{"formula": "NaCl-type cesium iodide", "xc": "LDA", "volume of the conventional unit cell (8 atoms) [Å³]": 416.9}
{"formula": "ordered YInSe2.5S0.5", "sg": "#8", "xc": "vdW-DF3-opt2", "unit-cell volume (20 atoms) [Å³]": 560.5, "volume per atom [Å³]": 28.02}
{"formula": "Zr3HfTi2Ge2Si", "sg": "Amm2", "xc": "PET-OMat-S (machine-learned potential)", "cell volume (Z = 2) [Å³]": 335.5, "volume per atom [Å³]": 18.64}
{"formula": "Sn3Co3FeThSb9", "sg": "#146", "xc": "r²SCAN+rVV10", "unit-cell volume (hexagonal axes) [Å³]": 1118, "number of atoms in the cell": 51}
{"formula": "Ti6Bi2N", "sg": "P-3m1", "xc": "r²SCAN", "volume of the unit cell (9 atoms) [Å³]": 150.7}
{"formula": "TiGeSi", "sg": "#43", "xc": "GGA-PBEsol", "unit cell volume [Å³]": 351.1, "number of atoms in the cell": 24, "volume per atom [Å³]": 14.63}
{"formula": "molybdenum trioxide", "sg": "#113", "xc": "PET-OMAD-S (machine-learned potential)", "unit cell volume (16 atoms) [Å³]": 224.4}
{"formula": "In3Al3Sb2As4", "sg": "P3m1", "xc": "MACE-MPA-0 (machine-learned potential)", "unit cell volume [Å³]": 342.6, "number of atoms in the cell": 12}
{"formula": "B2 FeTi", "xc": "r²SCAN", "unit cell volume (Z = 1) [Å³]": 25.34}
{"formula": "WTiGe2Si2", "sg": "#22", "xc": "r²SCAN", "cell volume (24 atoms) [Å³]": 350.2}
{"formula": "Sc3GeC", "sg": "Pm-3m", "xc": "HSE", "unit cell volume (Z = 1) [Å³]": 86.77}
{"formula": "scandium(III) sulfide", "sg": "#12", "xc": "r²SCAN+rVV10", "volume of the unit cell [Å³]": 419.8, "number of atoms in the cell": 20}
{"formula": "SnGaAg", "sg": "#8", "xc": "r²SCAN", "unit cell volume (12 atoms) [Å³]": 246.2, "volume per atom [Å³]": 20.52}
{"formula": "Ge2Sb2Se5", "sg": "Cm", "xc": "GGA-PBEsol", "volume of the conventional unit cell (Z = 2) [Å³]": 452.9}
{"formula": "NiCa2I", "sg": "#11", "xc": "PET-OMat-S (machine-learned potential)", "unit cell volume [Å³]": 227.4, "number of atoms in the cell": 8}
{"formula": "AlHo2Si2", "sg": "#71", "xc": "GGA-PBE", "unit cell volume [Å³]": 201.0, "number of atoms in the cell": 10}
{"formula": "TlScAg2S4", "sg": "#82", "xc": "GGA-PBEsol", "unit-cell volume [Å³]": 384.5, "number of atoms in the cell": 16}
{"formula": "Pb3Rb4P4S15", "sg": "#1", "xc": "GGA-PBEsol", "unit cell volume (Z = 1) [Å³]": 712.4}
{"formula": "GaN", "sg": "P63/mmc", "xc": "r²SCAN", "volume of the conventional unit cell [Å³]": 38.41, "number of formula units Z": 2}
{"formula": "CuK3Rb2As2", "sg": "#194", "xc": "r²SCAN", "volume of the unit cell (16 atoms) [Å³]": 565.1, "volume per atom [Å³]": 35.32}
{"formula": "C3H5N9", "sg": "P-1", "xc": "HSE06+D3", "unit cell volume (34 atoms) [Å³]": 334.2}
{"formula": "PbGe2", "sg": "#8", "xc": "GGA-PBEsol", "unit cell volume (Z = 4) [Å³]": 341.2}
{"formula": "ZnAlAsS", "sg": "Pca21", "xc": "HSE", "unit-cell volume (Z = 4) [Å³]": 342.6, "volume per atom [Å³]": 21.41}
{"formula": "Ge4O7F", "sg": "#44", "xc": "r²SCAN", "unit cell volume (Z = 2) [Å³]": 241.0}